First-principles data

formula  space group  method  interband ε_2 averaged over 800–2500 nm
MnRuSi2  Pmma  r²SCAN  20